Computed values

With a model fitted to full electron-phonon transport (PBEsol, on bands fitted to HSE06's), we obtain for CsNdSb4O12 [P-31m] (carriers: electrons) an n-type PF_max (averaged over directions, model fitted to full electron-phonon matrix elements) of 1.9 μW/(cm K²).